Simulation summary

Task: estimate the r²SCAN+rVV10 result for melt-quenched amorphous Hf0.58La0.23Si0.14Al0.05O0.744N0.744 (remark: a learned potential made the glass).
Answer: density ρ 7.91 g/cm^3

Q: What does DFT-r2SCAN give for monoclinic Nb8Mn (#12)?
A: The density ρ is 8.40 g/cm^3, the E_hull (compound itself excluded from the hull) is 39 meV atom⁻¹, the cohesive energy (E_coh) is 6.04 eV/atom and the D(E_F) is 1.09 per eV per atom.

Task: estimate the DFT-r2SCAN result for monoclinic LuScNi2Al4 (#12) (2 + 2 superlattice).
Answer: density ρ 5.678 g/cm^3, average nearest-neighbor distance ⟨d_NN⟩ 2.486 Å, lattice parameter a 9.650 Å, b-axis lattice constant 4.018 Å, c-axis length 13.43 Å and β (conventional cell) 90.02 deg

Task: estimate the DFT-r2SCAN result for triclinic La4FeGe (#2).
Answer: density ρ 6.34 g/cm^3

Q: What does r²SCAN+rVV10 give for melt-quenched amorphous Ge34Se66 (remark: a learned potential made the glass)?
A: The density ρ is 4.195 g/cm^3, the modulus of elasticity in tension is 16.206 GPa, the mean coordination number is 2.667, the average bond length is 2.380 Å and the formation energy per atom is -0.193 eV/atom.

Q: What does DFT-r2SCAN give for MgFeNi2C (P4/mmm)?
A: The density ρ is 6.28 g/cm^3.

Task: estimate the DFT-r2SCAN result for rhombohedral Hf4N3 (#160).
Answer: density ρ 13.55 g/cm^3, E_hull (compound itself excluded from the hull) 53 meV atom⁻¹, cohesive energy (E_coh) 7.33 eV/atom and D(E_F) 0.38 per eV per atom

Q: What does DFT-HSE06 give for orthorhombic Rb2CaMgSb2 (#46)?
A: The density ρ is 3.517 g/cm^3, the average nearest-neighbor distance ⟨d_NN⟩ is 3.256 Å, the lattice parameter a is 10.29 Å, the b-axis lattice constant is 10.32 Å and the c-axis length is 17.03 Å.

Q: What does DFT-r2SCAN give for monoclinic CaBi2S3O (#8)?
A: The density ρ is 5.402 g/cm^3, the average nearest-neighbor distance ⟨d_NN⟩ is 2.494 Å, the lattice parameter a is 13.53 Å, the b-axis lattice constant is 3.956 Å, the c-axis length is 6.930 Å and the β (conventional cell) is 109.0 deg.

Task: estimate the DFT-r2SCAN result for Ag2ZnP2O7 (P42/mnm).
Answer: density ρ 4.81 g/cm^3

Q: What does DFT-r2SCAN give for monoclinic TaNb2O8 (#12)?
A: The density ρ is 5.58 g/cm^3, the E_hull (compound itself excluded from the hull) is 46 meV atom⁻¹ and the cohesive energy (E_coh) is 6.74 eV/atom.

Task: estimate the DFT-r2SCAN result for tetragonal ErNbSi (#129).
Answer: density ρ 7.86 g/cm^3, E_hull (compound itself excluded from the hull) -35 meV atom⁻¹ and D(E_F) 0.38 per eV per atom

Task: estimate the r²SCAN+rVV10 result for melt-quenched amorphous 37.9Ta2O5–42.8ZrO2–19.3TiO2 (mol%) (remark: a learned potential made the glass).
Answer: density ρ 6.564 g/cm^3, modulus of elasticity in tension 100.829 GPa, mean coordination of the cations 5.791, average bond length 2.005 Å and formation energy per atom -3.232 eV/atom

In the lab, Ni3Sn4 (C2/m) shows a density of 8.64 g/cm³.
Q: What does r²SCAN+rVV10 give for monoclinic Ni3Sn4 (#12)?
A: The density ρ is 8.82 g/cm^3, the E_hull (compound itself excluded from the hull) is -5 meV atom⁻¹, the cohesive energy (E_coh) is 4.30 eV/atom and the D(E_F) is 0.39 per eV per atom.

Q: What does DFT-r2SCAN give for NdNi2Bi2 (P4/nmm)?
A: The density ρ is 10.46 g/cm^3, the E_hull (compound itself excluded from the hull) is 131 meV atom⁻¹ and the D(E_F) is 0.43 per eV per atom.

Task: estimate the DFT-r2SCAN result for orthorhombic Mn6CoIr (#38).
Answer: density ρ 8.87 g/cm^3

When Ag0.5Al2.5S4 (alloy, spinel, Fd-3m) is measured, the density is 3.26 g/cm³ (X-ray density).
Q: What does r²SCAN+rVV10 give for cubic AgAl5S8 (#216)?
A: The density ρ is 3.23 g/cm^3, the E_hull (compound itself excluded from the hull) is 20 meV atom⁻¹ and the cohesive energy (E_coh) is 4.46 eV/atom.

Task: estimate the DFT-r2SCAN result for cubic Li2Pd3B (#212).
Answer: density ρ 7.36 g/cm^3

Experimentally, HgO (Pnma) has a density of 11.14 g/cm³ (293 K, red form).
Q: What does r²SCAN+U give for orthorhombic mercury(II) oxide?
A: The density ρ is 10.74 g/cm^3.

Q: What does DFT-r2SCAN give for monoclinic FeInZr2AsO5 (#14)?
A: The density ρ is 5.84 g/cm^3, the E_hull (compound itself excluded from the hull) is 93 meV atom⁻¹, the cohesive energy (E_coh) is 6.07 eV/atom and the D(E_F) is 0.07 per eV per atom.

Q: What does DFT-HSE06 give for triclinic ordered Hg17.5Cd0.5O19 (#1)?
A: The density ρ is 9.47 g/cm^3.

Q: What does DFT-PBEsol give for Cu2SnSe2S (Cmc21)?
A: The density ρ is 5.57 g/cm^3, the E_hull (compound itself excluded from the hull) is 45 meV atom⁻¹ and the D(E_F) is 0.03 per eV per atom.

Q: What does r²SCAN+rVV10 give for tetragonal Ba4LaIn4Bi5 (#104)?
A: The density ρ is 7.38 g/cm^3, the E_hull (compound itself excluded from the hull) is -4 meV atom⁻¹, the cohesive energy (E_coh) is 3.48 eV/atom and the D(E_F) is 0.06 per eV per atom.

Q: What does DFT-r2SCAN give for rhombohedral Al2Ti5N3 (#166)?
A: The density ρ is 4.51 g/cm^3, the E_hull (compound itself excluded from the hull) is 9 meV atom⁻¹, the cohesive energy (E_coh) is 5.92 eV/atom and the D(E_F) is 0.53 per eV per atom.